First-principles data

calcium orthoarsenate (Ca3(AsO4)2) (P2_1/c) was studied in BSE on r2SCAN, where its O K-edge linear dichroism equals 5.00 Mb and its BSE core-exciton binding energy of the first O K-edge peak equals 2.1 eV.

PdCuSn4 (P4/mmm) (ε_[001] = -0.75%, uniaxial) was studied in HSE06, where its DOS within ~0.2 eV of EF equals 0.328 states/eV per atom, its strain energy per atom equals 0.441 meV per atom and its longitudinal stress in uniaxial tension (+) or compression (−) equals -0.673 GPa.

LiNiCoF6 (P42nm) was studied in HSE06, where its calculated electronic band gap equals 3.04 eV.

Within r²SCAN, Pr(SO4)Cl (P2_1/c) (at T = 300 K) is found to have a third-order force as a percentage of the second-order force for classical thermal displacements of 13.

Within r2SCAN+rVV10, Im-3m V(110) on I4/mmm Pr2O2Te(103) is found to have a minimum interfacial distance of 1.88 Å and an interfacial dipole shift of 2.55 eV.

Within r²SCAN, barium metavanadate (BaV2O6) (C2/m) is found to have a formation energy relative to the convex hull of 83 meV per atom, an energy of cohesion of 5.92 eV atom⁻¹ and a density ρ of 4.51 g cm⁻³.

brookite titanium(IV) oxide (Pbca) was studied in r²SCAN, where its Ti-projected mean phonon frequency equals 294 cm⁻¹ and its O-projected mean phonon frequency equals 440 cm⁻¹.

YTi2Pt9 (P4/mmm) was studied in r²SCAN, where its D(EF) with spin-orbit interaction equals 0.33 per eV per atom and its cohesive energy with SOC equals 5.93 eV atom⁻¹.

Within r²SCAN, RbCeO(AsO4) (C2/c) is found to have a VB1–VB2 splitting of 0.28 eV.

Within r2SCAN+rVV10, RbAuUTeSe2 (Cmcm) is found to have an electron DOS effective mass of 5.9 m0, an effective density of states for electrons at T = 300 K of 3.6e+20 cm⁻³, a CB1–CB2 separation within the CBM spin channel of 0.01 eV, a hole effective mass mh* of 1.6 m0, a density of states effective mass of holes of 2.5 m0 and an effective density of states in the valence band at 300 K of 9.8e+19 cm⁻³.

Electron transport in tetraindium tritelluride (In4Te3) (Pnnm) was studied in r2SCAN + SOC (remark: The undoped crystal's own electrons and holes change the coefficient by 10 μV/K or more up to 10¹⁸ per cm³ at 600 K and up to 10¹⁹ at 900 K, and the second set's often at heavier doping and lower temperature too. Those values hang on the gap, and on giving electrons and holes the same relaxation time. r2SCAN usually makes a gap too narrow. HSE06 gives these bands a gap of 0.44 eV), where its absolute Seebeck coefficient S(T = 300 K) at doping level N = 1e+18 cm⁻³ equals -298 μV K⁻¹, its absolute Seebeck coefficient S(T = 300 K) at doping level N = 1e+19 cm⁻³ equals -137 μV K⁻¹, its absolute Seebeck coefficient S(T = 300 K) at doping level N = 1e+20 cm⁻³ equals -98 μV K⁻¹ and its absolute Seebeck coefficient S(T = 300 K) at doping level N = 1e+21 cm⁻³ equals -30 μV K⁻¹.

Within r²SCAN, BaIn2O4 (P2_1/c) is found to have an electronic dielectric constant of 4.36, a vibrational part of the static dielectric constant of 17.4, an index of refraction (n) of 2.09, a birefringence of 0.019, a sub-bandgap reflectance of 0.124 and an αe of 13.1 Å³ per formula unit.

Within HSE06, RbBiO3 (R-3) is found to have a calculated electronic band gap of 2.59 eV.

Ca13Zn2 (P-1) was studied in r²SCAN, where its Zn magnetic moment equals -0.07 μ_B.

La2Ni4SbAs3 (P-4m2) was studied in HSE06, where its calculated electronic band gap equals 0.00 eV.

Within r²SCAN, TaNbO5 (Cc) is found to have a formation energy relative to the convex hull of 50 meV per atom, an energy of cohesion of 7.03 eV atom⁻¹, a density ρ of 6.45 g cm⁻³ and a ΔHf (incl. SOC) of -2.939 eV atom⁻¹.